Calculated properties

crystal, space group, functional, remark, result
Ba3Sn2O7, I4/mmm, r²SCAN, -, volume of the unit cell 371.0 Å³; number of formula units Z 2
PtGe2 (platinum digermanide), Fm-3m, DFT-LDA, -, volume of the unit cell (12 atoms) 210.8 Å³
MgPdAu6, I4/mmm, TM, -, volume of the unit cell 266.6 Å³; number of formula units Z 2
Cu3In2, P-3m1, r²SCAN, -, volume of the unit cell (Z = 1) 83.04 Å³
CuPt4, I4/m, GGA-PBEsol, -, volume of the unit cell (Z = 2) 143.8 Å³
LiCaAg, Pnma, r²SCAN, -, volume of the unit cell (12 atoms) 284.5 Å³; volume per atom 23.71 Å³
DyCo3NiC, P6/mmm, r²SCAN, -, volume of the unit cell 140.8 Å³; number of atoms in the cell 12
CaSn4Se5, I4/m, r2SCAN+rVV10, -, volume of the unit cell 536.8 Å³; number of formula units Z 2
sulvanite-type copper tantalum selenide, -, PET-OMat-S (machine-learned potential), -, volume of the unit cell (8 atoms) 186.6 Å³
Ni3Be2Zn2, I4/mmm, r²SCAN, -, volume of the unit cell 143.8 Å³; number of formula units Z 2
hcp technetium, -, vdW-DF-cx, -, volume of the unit cell (2 atoms) 28.16 Å³
ScGa2N3, Amm2, r²SCAN, -, volume of the unit cell (24 atoms) 284.6 Å³; volume per atom 11.86 Å³
Ga2S2Te, I4_1md, GGA-PBEsol, -, volume of the unit cell (Z = 4) 502.4 Å³
Suzuki-type Li6VCl8, -, r²SCAN, -, volume of the unit cell 1078 Å³; number of atoms in the cell 60
TaGeSi, F222, LAK, -, volume of the unit cell 378.8 Å³; number of formula units Z 8
Fr3PtH5, P4/mbm, r2SCAN+rVV10, -, volume of the unit cell (Z = 2) 419.0 Å³
Ta3SeS8, P2_1/m, r2SCAN+D3, -, volume of the unit cell (24 atoms) 439.7 Å³
Th2AsON, I-4m2, r2SCAN+rVV10, -, volume of the unit cell 194.0 Å³; number of atoms in the cell 10
Mn5Pt5Sb4, I-4, r²SCAN, -, volume of the unit cell 595.3 Å³; number of atoms in the cell 28; volume per atom 21.26 Å³
Mg2Sn2PAs3, P1, r²SCAN, -, volume of the unit cell 215.3 Å³; number of atoms in the cell 8
GdFe2Ge2, I4/mmm, r²SCAN, -, volume of the unit cell 168.9 Å³; number of formula units Z 2
FeSbO4 (iron antimonate), Cmmm, GGA-PBEsol, doubtful: it relaxed to a cell whose proportions differ from the given one's by over 8%, volume of the unit cell 133.8 Å³; number of atoms in the cell 12
LaCe3In2Ge4, Amm2, MACE-MPA-0 (machine-learned potential), -, volume of the unit cell (20 atoms) 501.3 Å³
CsAsF6 (cesium hexafluoroarsenate), R-3, GGA-PBEsol, -, volume of the unit cell (hexagonal axes) 412.9 Å³; number of atoms in the cell 24